{"formula": "MgMnSc4S8 (magnesium manganese scandium sulfide)", "sg": "#160", "xc": "r²SCAN shifted to the HSE06 gap", "refractive index perpendicular to the c axis at 589 nm": 2.58, "refractive index at 589 nm for light polarized along c": 2.51}
{"formula": "Ta2Ni3Si", "sg": "P63/mmc", "xc": "r²SCAN", "saturation magnetization [T]": 0.44, "degree of spin polarisation at the Fermi energy [%]": 5}